DFT results

According to DFT-r2SCAN, IrPdAg₂F₈ (P1̄) has a stiffness coefficient c44 of 11.0 GPa, a stiffness coefficient c55 of 8.7 GPa, a stiffness coefficient c66 of 22.6 GPa, a stiffness coefficient c14 of 1.3 GPa, a stiffness coefficient c15 of -2.3 GPa and a stiffness coefficient c16 of -1.9 GPa.
According to DFT-r2SCAN, TiSr₃Ge₂O₉ (P3̄m1) has a stiffness coefficient c11 of 376 GPa, a stiffness coefficient c12 of 108 GPa, a stiffness coefficient c13 of 94.6 GPa, a stiffness coefficient c33 of 389 GPa, a stiffness coefficient c44 of 121 GPa and a stiffness coefficient c14 of 19.1 GPa.
At the DFT-r2SCAN level, Ta₄CaO₈ (Cm) shows a stiffness coefficient c44 of 117 GPa, a stiffness coefficient c55 of 128 GPa, a stiffness coefficient c66 of 119 GPa, a stiffness coefficient c15 of -34.0 GPa, a stiffness coefficient c25 of -5.0 GPa and a stiffness coefficient c35 of -30.2 GPa.
At the r2SCAN+rVV10 level, TaMn₂Se₆ (C2/m) shows a stiffness coefficient c44 of 34.9 GPa, a stiffness coefficient c55 of 24.2 GPa, a stiffness coefficient c66 of 14.1 GPa, a stiffness coefficient c15 of 9.5 GPa, a stiffness coefficient c25 of -0.5 GPa and a stiffness coefficient c35 of 22.8 GPa.
At the DFT-r2SCAN level, cobalt antimony sulfide (CoSbS) (Pbca) shows a stiffness coefficient c44 of 70.4 GPa, a stiffness coefficient c55 of 85.2 GPa and a stiffness coefficient c66 of 83.1 GPa.
According to DFT-r2SCAN, SrGeO3 (C2/c) has a stiffness coefficient c11 of 146 GPa, a stiffness coefficient c12 of 67.4 GPa, a stiffness coefficient c13 of 53.9 GPa, a stiffness coefficient c22 of 110 GPa, a stiffness coefficient c23 of 59.9 GPa and a stiffness coefficient c33 of 157 GPa.
At the r2SCAN+rVV10 level, C9H10EuN3O9 (P-1) shows a stiffness coefficient c24 of -2.3 GPa, a stiffness coefficient c25 of -1.9 GPa, a stiffness coefficient c26 of 13.3 GPa, a stiffness coefficient c34 of 0.1 GPa, a stiffness coefficient c35 of -5.4 GPa and a stiffness coefficient c36 of 4.7 GPa.
At the DFT-r2SCAN level, Sn₅InAu₄ (Immm) shows a stiffness coefficient c44 of 14.7 GPa, a stiffness coefficient c55 of 7.4 GPa and a stiffness coefficient c66 of 23.5 GPa.
According to DFT-r2SCAN, Sc₄GeSeS₂ (P2/m) has a stiffness coefficient c44 of 74.7 GPa, a stiffness coefficient c55 of 74.6 GPa, a stiffness coefficient c66 of 62.5 GPa, a stiffness coefficient c15 of -18.9 GPa, a stiffness coefficient c25 of 19.1 GPa and a stiffness coefficient c35 of 2.2 GPa.
According to DFT-r2SCAN, Ni₆Mg₂B (Fm3̄m) has a stiffness coefficient c11 of 235 GPa, a stiffness coefficient c12 of 132 GPa and a stiffness coefficient c44 of 75.5 GPa.
At the DFT-r2SCAN level, Sc₄GeSe₃ (I4/mmm) shows a stiffness coefficient c11 of 206 GPa, a stiffness coefficient c12 of 30.1 GPa, a stiffness coefficient c13 of 30.1 GPa, a stiffness coefficient c33 of 177 GPa, a stiffness coefficient c44 of 42.0 GPa and a stiffness coefficient c66 of 43.5 GPa.
According to DFT-r2SCAN, Al₈Ga₃ (C2/m) has a stiffness coefficient c46 of 0.7 GPa.
At the DFT-r2SCAN level, ordered LaGe₀.₅Si₀.₅ (Amm2) shows a stiffness coefficient c11 of 130 GPa, a stiffness coefficient c12 of 50.2 GPa, a stiffness coefficient c13 of 42.1 GPa, a stiffness coefficient c22 of 113 GPa, a stiffness coefficient c23 of 48.8 GPa and a stiffness coefficient c33 of 82.9 GPa.
At the r2SCAN+U level, Mn₃Cr₂SnP₆O₂₄ (P1) shows a stiffness coefficient c24 of -19.0 GPa, a stiffness coefficient c25 of -9.3 GPa, a stiffness coefficient c26 of -6.8 GPa, a stiffness coefficient c34 of -11.7 GPa, a stiffness coefficient c35 of -7.7 GPa and a stiffness coefficient c36 of -11.3 GPa.
According to r2SCAN+U, Mn₂Cu₃O₈ (P1̄) has a stiffness coefficient c11 of 169 GPa, a stiffness coefficient c12 of 66.2 GPa, a stiffness coefficient c13 of 77.0 GPa, a stiffness coefficient c22 of 101 GPa, a stiffness coefficient c23 of 56.0 GPa and a stiffness coefficient c33 of 149 GPa.
According to DFT-r2SCAN, AlAuAg (Cmcm) has a stiffness coefficient c11 of 162 GPa, a stiffness coefficient c12 of 106 GPa, a stiffness coefficient c13 of 78.2 GPa, a stiffness coefficient c22 of 102 GPa, a stiffness coefficient c23 of 86.2 GPa and a stiffness coefficient c33 of 146 GPa.
At the DFT-r2SCAN level, La3Ag4Al2 (C2/m) shows a stiffness coefficient c11 of 84.9 GPa, a stiffness coefficient c12 of 54.8 GPa, a stiffness coefficient c13 of 49.1 GPa, a stiffness coefficient c22 of 115 GPa, a stiffness coefficient c23 of 46.7 GPa and a stiffness coefficient c33 of 84.6 GPa.
According to r2SCAN+rVV10, C₁₈H₂₆K₂N₂O₄S₄ (P1̄) has a stiffness coefficient c45 of -0.9 GPa, a stiffness coefficient c46 of 0.7 GPa and a stiffness coefficient c56 of -2.1 GPa.
According to DFT-r2SCAN, YPdPtIn (P-3m1) has a stiffness coefficient c11 of 179 GPa, a stiffness coefficient c12 of 110 GPa, a stiffness coefficient c13 of 86.7 GPa, a stiffness coefficient c33 of 158 GPa, a stiffness coefficient c44 of 38.0 GPa and a stiffness coefficient c14 of 1.7 GPa.
According to DFT-r2SCAN, BiNbO4 (Pnna) has a stiffness coefficient c44 of 40.5 GPa, a stiffness coefficient c55 of 18.7 GPa and a stiffness coefficient c66 of 26.5 GPa.
At the DFT-r2SCAN level, Ga₄Pd₂Sc₃ (C2/m) shows a stiffness coefficient c11 of 190 GPa, a stiffness coefficient c12 of 67.5 GPa, a stiffness coefficient c13 of 63.8 GPa, a stiffness coefficient c22 of 199 GPa, a stiffness coefficient c23 of 94.6 GPa and a stiffness coefficient c33 of 153 GPa.
According to DFT-r2SCAN, AgCu₇ (P1̄) has a stiffness coefficient c24 of -9.5 GPa, a stiffness coefficient c25 of -6.2 GPa, a stiffness coefficient c26 of -27.7 GPa, a stiffness coefficient c34 of 19.0 GPa, a stiffness coefficient c35 of -13.6 GPa and a stiffness coefficient c36 of 14.6 GPa.
At the r2SCAN+U level, FeCo₃O₈ (Cc) shows a stiffness coefficient c11 of 285 GPa, a stiffness coefficient c12 of 106 GPa, a stiffness coefficient c13 of 78.0 GPa, a stiffness coefficient c22 of 282 GPa, a stiffness coefficient c23 of 73.6 GPa and a stiffness coefficient c33 of 167 GPa.
At the DFT-r2SCAN level, RuLa₂BaO₇ (P2₁/c) shows a stiffness coefficient c44 of 47.4 GPa, a stiffness coefficient c55 of 59.4 GPa, a stiffness coefficient c66 of 56.9 GPa, a stiffness coefficient c15 of -10.0 GPa, a stiffness coefficient c25 of -8.3 GPa and a stiffness coefficient c35 of -15.6 GPa.